DFT results

- FeAl12 (space group Im-3, cubic): r²SCAN energy above the convex hull 24 meV atom⁻¹, cohesive energy (E_coh) 3.72 eV per atom, D(E_F) 0.21 per eV per atom, γ_band 6.5 mJ/(mol K²), D_calc 3.08 g/cm^3
- YNbAl (space group P4/nmm, tetragonal): r²SCAN energy above the convex hull 74 meV atom⁻¹, cohesive energy (E_coh) 4.98 eV per atom, D(E_F) 0.56 per eV per atom, γ_band 3.96 mJ/(mol K²), D_calc 5.08 g/cm^3
- Cu3CrTe3S (space group R3m): r²SCAN energy above the convex hull 95 meV atom⁻¹, cohesive energy (E_coh) 3.35 eV per atom, D(E_F) 0.27 per eV per atom, γ_band 5.12 mJ/(mol K²), D_calc 5.66 g/cm^3, ΔE_f with SOC -0.233 eV per atom
- Co3CdN (space group Pm-3m, cubic): r²SCAN energy above the convex hull 77 meV atom⁻¹, cohesive energy (E_coh) 3.93 eV per atom, D(E_F) 0.55 per eV per atom, γ_band 6.45 mJ/(mol K²), D_calc 9.02 g/cm^3
- Zr2As2TeS (space group Imm2, orthorhombic): r²SCAN energy above the convex hull 90 meV atom⁻¹, cohesive energy (E_coh) 4.85 eV per atom, D(E_F) 0.07 per eV per atom, γ_band 1.08 mJ/(mol K²), D_calc 6.38 g/cm^3, ΔE_f with SOC -1.126 eV per atom
- Sr2PdBi2 (space group C2/m, monoclinic): r2SCAN+rVV10 energy above the convex hull 41 meV atom⁻¹, cohesive energy (E_coh) 3.55 eV per atom, D(E_F) 0.56 per eV per atom, γ_band 6.65 mJ/(mol K²), D_calc 7.67 g/cm^3, ΔE_f with SOC -0.854 eV per atom
- Ra2ZnReO6 (space group Fm-3m): r²SCAN energy above the convex hull 23 meV atom⁻¹, cohesive energy (E_coh) 5.20 eV per atom, D(E_F) 0.39 per eV per atom, γ_band 9.2 mJ/(mol K²), D_calc 9.56 g/cm^3, ΔE_f with SOC -2.298 eV per atom
- Sc3Al5 (space group Cmcm): r²SCAN energy above the convex hull 53 meV atom⁻¹, cohesive energy (E_coh) 4.22 eV per atom, D(E_F) 0.51 per eV per atom, γ_band 9.60 mJ/(mol K²), D_calc 3.00 g/cm^3